Compound & Symmetry & Functional & p-type zT_max at 300 K using the computed κ$_{lat}$ \\
\hline
CdCu$_{2}$O$_{4}$ & I4$_{1}$/a & derived from AMSET without the carriers' screening of phonons (r2SCAN's bands fitted to HSE06's, with spin-orbit coupling), and from the phonons' Boltzmann equation (r2SCAN+U) & 0.0193 \\